| Crystal | Space group | Method | Remark | Result |
|---|---|---|---|---|
| RbYbHfF7 | Cmcm | r2SCAN meta-GGA | - | formation energy relative to the convex hull 2 meV/atom; crystal binding energy relative to isolated atoms 5.44 eV atom⁻¹; N(EF) 0.10 per eV per atom; band value of the electronic specific heat coefficient 2.3 mJ/(mol K²); ρ_calc 5.69 g/cc; E_form (SOC) -3.901 eV atom⁻¹ |
| Sr3Pd4In7 | C2/m | r2SCAN meta-GGA | - | formation energy relative to the convex hull 29 meV/atom; crystal binding energy relative to isolated atoms 3.41 eV atom⁻¹; N(EF) 0.37 per eV per atom; band value of the electronic specific heat coefficient 12.3 mJ/(mol K²); ρ_calc 7.45 g/cc |
| ScPSe2S2 | P-1 | r2SCAN+rVV10 | - | vibrational entropy at 50 K 21.0 J/(mol K); vibrational entropy at 100 K 60.0 J/(mol K); vibrational entropy at 200 K 128.4 J/(mol K); vibrational entropy at 298 K 178.2 J/(mol K); vibrational entropy at 600 K 275.4 J/(mol K); vibrational entropy at 1000 K 350.4 J/(mol K) |
| VZn7 | Fm-3m | PBEsol+DMFT | - | coefficient of the T-linear term in the electronic heat capacity 13.768 mJ/(mol K²) |
| Y2Ru2Ge | C2/c | r2SCAN meta-GGA | - | formation energy relative to the convex hull 60 meV/atom; crystal binding energy relative to isolated atoms 5.51 eV atom⁻¹; N(EF) 0.21 per eV per atom; band value of the electronic specific heat coefficient 2.45 mJ/(mol K²); ρ_calc 7.49 g/cc |
| ZnCoF6 | R-3 | r2SCAN+U | - | molar heat capacity at constant volume at 50 K 25.6 J/(mol K); molar heat capacity at constant volume at 100 K 71.2 J/(mol K); molar heat capacity at constant volume at 200 K 132.0 J/(mol K); molar heat capacity at constant volume at 298 K 160.8 J/(mol K); molar heat capacity at constant volume at 600 K 188.0 J/(mol K); molar heat capacity at constant volume at 1000 K 195.2 J/(mol K) |
| Pd20Sb7(s) | - | r2SCAN meta-GGA | - | volume change on formation from the elements -13.8 %; ΔfH -1169 kJ/mol; decomposition energy (compound minus competing phases) -30 kJ/mol |
| GaZnOx glass (Ga:Zn = 65:35) | - | r2SCAN+rVV10 | a learned potential made the glass | phonon contribution to the entropy at room temperature 2.49 k_B per atom; zero-point energy 67.1 meV/atom |
| Zr6MnSn2 | P-62m | PBEsol+DMFT | - | coefficient of the T-linear term in the electronic heat capacity 29.205 mJ/(mol K²) |
| Bi3GaSi6O18 | P3 | a learned potential, harmonic, on a structure that the potential relaxed and DFT didn't | - | upper-to-lower edge frequency ratio of the lowest phonon band gap (machine-learning potential, 1 if no gap) 1.04; zero-point energy from a machine-learned potential 87.9 meV/atom; vibrational entropy at 298 K from a machine-learning potential 515 J/(mol K) |
| ScMn11B | P1 | r2SCAN meta-GGA | - | formation energy relative to the convex hull 128 meV/atom; crystal binding energy relative to isolated atoms 3.51 eV atom⁻¹; N(EF) 0.55 per eV per atom; band value of the electronic specific heat coefficient 16.8 mJ/(mol K²); ρ_calc 6.02 g/cc |
| Ba2CoAu | R3m | PBEsol+DMFT | - | coefficient of the T-linear term in the electronic heat capacity 25.192 mJ/(mol K²) |